Simulation summary

With r2SCAN+rVV10, we obtain for TcPoF₆ (C2/m, no. 12) a heat of formation of -2.1 eV per atom.
Calculations on Sc₄MgRu₃ (P4/mmm, no. 123) with r2SCAN meta-GGA yield a heat of formation of -0.5 eV per atom.
With WC, we obtain for Sn₃Ge₃STe₅ (Cm, no. 8) a heat of formation of -0.2 eV per atom.
With r2SCAN meta-GGA, we obtain for Nb₂CrMn (Fm-3m, no. 225) a heat of formation of 0.1 eV per atom.
Calculations on TiRuS₃ (P-1, no. 2) with r2SCAN+rVV10 yield a heat of formation of -1.1 eV per atom.
With r2SCAN meta-GGA, we obtain for Mn₃N₄ (Pnma, no. 62) a heat of formation of -0.3 eV per atom.
With r2SCAN meta-GGA, we obtain for UNiGa5 (P4/mmm) a heat of formation of -0.4 eV per atom.
Calculations on CuFeS₄ (P2/m, no. 10) with r2SCAN meta-GGA yield a heat of formation of -0.3 eV per atom.
Calculations on TiPoO4 (Cmc21) with HSEsol yield a heat of formation of -2.1 eV per atom.
With vdW-DF3-opt1, we obtain for CaZnGa₃ (I-4m2, no. 119) (remark: doubtful: it includes the strain energy of another functional's geometry) a heat of formation of -0.4 eV per atom.
With HSEsol, we obtain for mullite-type BiMn₂O₅ a heat of formation of -1.7 eV per atom.
Calculations on Sr₄ZrPb₃O₁₂ (P-1, no. 2) with r2SCAN meta-GGA yield a heat of formation of -2.4 eV per atom.
With DFT (PBEsol), we obtain for Nb₆C₅S (P-31m, no. 162) a heat of formation of -0.5 eV per atom.
With r2SCAN+U, we obtain for CuMgMn₃O₈ (C2/m, no. 12) a heat of formation of -1.8 eV per atom.
Calculations on BiSc₄Te₃ (P-6m2, no. 187) with r2SCAN+rVV10 yield a heat of formation of -1.2 eV per atom.
Calculations on hexagonal Mn₅Si₃ with PBE+D3 yield a heat of formation of -0.4 eV per atom. Measurements on it find a formation enthalpy of -231 kJ/mol (298 K).